Computed values

compound; symmetry; method; result
rhombohedral Au2Pd; R-3m; EAM (force field); "unit cell volume (hexagonal axes) 292.6 Å³; number of formula units Z 6"
ZrFe4Ni; F-43m; DFT-r2SCAN; "conventional cell volume 319.2 Å³; number of atoms in the cell 24; volume per atom 13.30 Å³"
Cd3Hg2Zn2Te7; R3m; Stillinger-Weber (force field); "unit cell volume (hexagonal axes) 1350 Å³; number of formula units Z 3; volume per atom 32.15 Å³"
monoclinic Cd2MgSTe2; Cm; DFT-PBEsol; volume of the conventional unit cell (Z = 2) 363.6 Å³
cubic Pd3Ir; Pm-3m; DFT-PBE; "volume of the conventional unit cell 59.94 Å³; number of formula units Z 1; volume per atom 14.98 Å³"
hexagonal Mg3Pd2Sc3Si; P-62m; DFT-PBEsol; conventional cell volume (9 atoms) 168.9 Å³
orthorhombic CuLaO3; Ama2; MACE-MPA-0 (machine-learned potential); "cell volume V 285.6 Å³; number of formula units Z 4"
full-Heusler GaNi2Zr; -; DFT (LDA); "unit-cell volume 213.1 Å³; number of atoms in the cell 16"
monoclinic MgCa2TeO6; C2/m; DFT-PBEsol; "volume of the conventional unit cell 234.3 Å³; number of atoms in the cell 20"
BaLaAs; Fmmm; PET-OMat-S (machine-learned potential); "volume of the unit cell 819.0 Å³; number of atoms in the cell 24"
C16H20Cl2FeMnN6O2; P-1; r2SCAN+rVV10; unit cell volume (48 atoms) 461.8 Å³
trigonal Mo4TaNb; P3m1; PET-MAD-S 1.6 (machine-learned potential); volume of the unit cell (6 atoms) 98.33 Å³
Mg2AuCd; Fm-3m; DFT-PBEsol; "conventional cell volume 296.0 Å³; number of atoms in the cell 16"
tetragonal Sn3CuO4; P4mm; rev-vdW-DF2; volume of the unit cell (Z = 1) 134.0 Å³
tetragonal CaBaO2; P4/nmm; PET-OMat-S (machine-learned potential); "unit cell volume 154.3 Å³; number of formula units Z 2"
rhombohedral ScAlB2O6; R-3; DFT-r2SCAN; "unit cell volume (hexagonal axes) 267.3 Å³; number of atoms in the cell 30; volume per atom 8.910 Å³"
TaRu5; Amm2; SevenNet-l3i5 (machine-learned potential); cell volume (Z = 2) 175.4 Å³
melonite (NiTe2); -; revTPSS; cell volume V (3 atoms) 66.72 Å³
orthorhombic PtRhTa; Pnma; DFT-r2SCAN; "volume of the conventional unit cell 187.0 Å³; number of formula units Z 4"
monoclinic CoRhO5P; C2/c; DFT-r2SCAN; cell volume (Z = 4) 355.2 Å³
orthorhombic PdO2F; C222_1; PET-OMAD-S (machine-learned potential); "unit cell volume 181.4 Å³; number of formula units Z 4; volume per atom 11.34 Å³"
hexagonal Cu3In; P-6m2; MACE-MPA-0 (machine-learned potential); "unit cell volume 61.56 Å³; number of atoms in the cell 4"
Na4(O2)F6; P-1; DFT-r2SCAN; "unit cell volume 158.6 Å³; number of atoms in the cell 12; volume per atom 13.22 Å³"
wurtzite InSb; -; WC; "cell volume V 138.2 Å³; number of formula units Z 2"
tetragonal Ga2V2Y; I4/mmm; DFT-PBEsol; unit cell volume (10 atoms) 170.2 Å³
orthorhombic SnSc2F8; Cmc2_1; r2SCAN+rVV10; unit cell volume (Z = 4) 723.4 Å³
monoclinic Mg4STe3; Cm; DFT (LDA); "volume of the conventional unit cell 479.2 Å³; number of atoms in the cell 16; volume per atom 29.95 Å³"
Ti3ReO8; P2/m; DFT-r2SCAN; "unit-cell volume 253.9 Å³; number of atoms in the cell 24"
monoclinic InN2H6F3; C2/m; r2SCAN+rVV10; "unit cell volume 220.8 Å³; number of atoms in the cell 24"
triclinic N3H12NaSn4F12; P1; DFT-r2SCAN; "cell volume 383.4 Å³; number of atoms in the cell 32"
orthorhombic Nb2TaSi6; C222; DFT-r2SCAN; "unit-cell volume (Z = 2) 261.1 Å³; volume per atom 14.51 Å³"
AuCuO; Cmme; DFT-PBEsol; "conventional cell volume 177.7 Å³; number of atoms in the cell 12; volume per atom 14.81 Å³"